formula; space group; method; result; observed
PdSeS; P2₁2₁2₁, No. 19; r2SCAN+rVV10; "energy above hull 14 meV/atom; cohesive energy 3.73 eV/atom; density 5.86 g/cm³"; -
Na2Al2ZrS6; C2/m; r2SCAN; "energy above hull 43 meV/atom; cohesive energy 4.46 eV/atom; density 2.84 g/cm³"; -
AgPbCl₃; Cm, No. 8; r2SCAN+rVV10; "energy above hull 75 meV/atom; cohesive energy 3.11 eV/atom; density 5.07 g/cm³; formation energy with spin-orbit coupling -1.009 eV/atom"; -
LiTlO; Pmmn; r2SCAN+rVV10; "energy above hull 20 meV/atom; cohesive energy 3.60 eV/atom; density 7.74 g/cm³; formation energy with spin-orbit coupling -1.290 eV/atom"; -
KFeSeS; C2, No. 5; r2SCAN+rVV10; "energy above hull 3 meV/atom; cohesive energy 3.87 eV/atom; density 3.33 g/cm³"; -
LiRaLaTeO₆; F4̄3m, No. 216; r2SCAN; "energy above hull 49 meV/atom; cohesive energy 5.05 eV/atom; density 7.47 g/cm³; formation energy with spin-orbit coupling -2.413 eV/atom"; -
Ra₂SrV₂O₈; R3m, No. 160; r2SCAN; "energy above hull 24 meV/atom; cohesive energy 5.90 eV/atom; density 6.14 g/cm³; formation energy with spin-orbit coupling -3.069 eV/atom"; -
CuScSnS₃; Cmcm, No. 63; r2SCAN; "energy above hull 55 meV/atom; cohesive energy 4.44 eV/atom; density 4.60 g/cm³; formation energy with spin-orbit coupling -1.098 eV/atom"; -
Rb₂LiPS₄; P1̄, No. 2; r2SCAN+rVV10; "energy above hull 14 meV/atom; cohesive energy 3.57 eV/atom; density 2.74 g/cm³"; -
LiAgZrF₆; P3̄1c, No. 163; r2SCAN; "energy above hull 57 meV/atom; cohesive energy 4.90 eV/atom; density 4.16 g/cm³"; -
Tl₂ThU₃O₁₂; R3̄m, No. 166; r2SCAN; "energy above hull 77 meV/atom; cohesive energy 6.34 eV/atom; density 6.90 g/cm³; formation energy with spin-orbit coupling -2.994 eV/atom"; -
Li₂PbNpBr₈; P1̄, No. 2; r2SCAN+rVV10; "energy above hull 45 meV/atom; cohesive energy 3.42 eV/atom; density 4.84 g/cm³; formation energy with spin-orbit coupling -1.463 eV/atom"; -
LaTe2; Immm; r2SCAN+rVV10; "energy above hull 80 meV/atom; cohesive energy 4.64 eV/atom; density 6.17 g/cm³; formation energy with spin-orbit coupling -1.556 eV/atom"; LaTe2 (Fe2As structure, P4/nmm): density = 6.82 g/cm³
NaLi₂TlI₄; I4̄2m, No. 121; r2SCAN+rVV10; "energy above hull 104 meV/atom; cohesive energy 2.69 eV/atom; density 3.85 g/cm³; formation energy with spin-orbit coupling -1.096 eV/atom"; -
CaSbF₅; Pbcm, No. 57; r2SCAN; "energy above hull 12 meV/atom; cohesive energy 4.51 eV/atom; density 4.41 g/cm³; formation energy with spin-orbit coupling -3.218 eV/atom"; -
(C₄H₆O₂N₂)(C₂H₂O₄)·2H₂O; P1̄, No. 2; r2SCAN+rVV10; "energy above hull 120 meV/atom; cohesive energy 4.57 eV/atom; density 1.67 g/cm³"; -
Hg₂SnSe₄; I4̄, No. 82; r2SCAN+rVV10; "energy above hull 12 meV/atom; cohesive energy 2.57 eV/atom; density 7.05 g/cm³; formation energy with spin-orbit coupling -0.329 eV/atom"; density = 7.03 g/cm³ (thiogallate (defect chalcopyrite), directly measured density)
K2BaMgSb2; Pmc21; r2SCAN+rVV10; "energy above hull 16 meV/atom; cohesive energy 2.78 eV/atom; density 3.78 g/cm³; formation energy with spin-orbit coupling -0.870 eV/atom"; -
FrYMnTe₃; Cmcm, No. 63; r2SCAN+rVV10; "energy above hull 0.0 meV/atom; density 5.61 g/cm³; formation energy with spin-orbit coupling -1.311 eV/atom"; -
Rb₃RuO₃; Cmcm, No. 63; r2SCAN; "energy above hull 0.0 meV/atom; cohesive energy 3.76 eV/atom; density 4.29 g/cm³"; -
C₄S₆; P2₁/c, No. 14; r2SCAN+rVV10; "energy above hull 315 meV/atom; cohesive energy 4.61 eV/atom; density 2.10 g/cm³"; -
C₇H₁₆N₆O₃; P1̄, No. 2; r2SCAN+rVV10; "energy above hull 155 meV/atom; cohesive energy 4.35 eV/atom; density 1.48 g/cm³"; -
Na₇In₃Se₈; P1̄, No. 2; r2SCAN+rVV10; "energy above hull 1 meV/atom; cohesive energy 3.19 eV/atom; density 4.07 g/cm³"; -
Li₃Y₂ScTe₆; C2/m, No. 12; r2SCAN+rVV10; "energy above hull 10 meV/atom; cohesive energy 4.21 eV/atom; density 5.07 g/cm³; formation energy with spin-orbit coupling -1.468 eV/atom"; -